First-principles data

DFT-r2SCAN run on Re4Fe2PtCo3 in P4mm finished: density of states within about 0.2 eV of the Fermi level = 0.689 states/eV per atom, spin polarisation near the Fermi level = -13.23 %, largest spin moment on one atom = 2.452 μB
HSE06 with spin–orbit coupling run on Zr2HfCa3N6 in #12, p-type transport finished: highest power factor over relaxation time (300 K) = 5.7 ×10¹⁰ W/(m K² s), highest power factor over relaxation time (600 K) = 17 ×10¹⁰ W/(m K² s), highest power factor over relaxation time (900 K) = 36 ×10¹⁰ W/(m K² s)
DFT-r2SCAN run on Ta2Ru5Ge in Pbam finished: states at the Fermi level per eV per atom of its element (Ta 5d) = 0.20, states at the Fermi level per eV per atom of its element (Ru 4d) = 0.66, states at the Fermi level per eV per atom of its element (Ge 4s) = 0.031, states at the Fermi level per eV per atom of its element (Ge 4p) = 0.14
DFT-r2SCAN run on Zn5Au3Ca2 in #115 finished: plasma frequency = 5.82 eV, rms Fermi velocity = 8.58 ×10⁵ m/s, resistivity times mean free path = 13.3 ×10⁻¹⁶ Ω m², lowest plasma frequency = 4.32 eV, highest plasma frequency = 6.44 eV, resistivity times mean free path along best axis = 10.9 ×10⁻¹⁶ Ω m²
r²SCAN+rVV10 run on C8H22Al2F2N2O8P2 in P-1 finished: electrons per atom (filled shells, N 2p) = 3.7, band centre from the valence band top (filled shells, N 2p) = -6.10 eV, electrons per atom (filled shells, H 1s) = 0.7, band centre from the valence band top (filled shells, H 1s) = -4.33 eV, electrons per atom (filled shells, Al 3p) = 0.6, band centre from the valence band top (filled shells, Al 3p) = -4.20 eV
PET-OMat-S (machine-learned potential) run on Zr3In2Ga in P4/mmm finished: shear modulus (Hill average) = 44.68 GPa, Young's modulus (Hill average) = 115.7 GPa, elastic constant C11 = 150.7 GPa, elastic constant C12 = 56.45 GPa, elastic constant C13 = 71.71 GPa, elastic constant C33 = 145.8 GPa
DFT-r2SCAN run on AuPd3Sr2Ge4 in #115 finished: states at the Fermi level = 0.43 per eV per atom
DFT-r2SCAN run on CeCu2NpO2S2 in P4mm finished: quadrupole coupling size (O) = 0.525 MHz, highest NQR line (O) = 0.152 MHz
DFT-PBEsol run on Mo2BGa in #194 finished: density of states within about 0.2 eV of the Fermi level = 0.534 states/eV per atom, shear modulus (Hill average) = 105.0 GPa, Young's modulus (Hill average) = 269.6 GPa, elastic constant C11 = 325.9 GPa, elastic constant C12 = 111.7 GPa, elastic constant C13 = 183.2 GPa
DFT-r2SCAN run on V5FeNi2 in P-4m2 finished: volume = 12.3 Å³/atom
DFT-HSE06 run on SnCa4GeTe6 in #12 finished: density = 4.886 g/cm³, mean distance to the nearest neighbour = 3.109 Å, lattice constant a = 7.732 Å, lattice constant b = 13.46 Å, lattice constant c = 7.727 Å, β of the conventional cell = 109.2 °
DFT-r2SCAN run on InVO4 in Cmcm finished: calculated widest gap near the Fermi level = 3.599 eV, calculated gap between filled and empty levels = 3.599 eV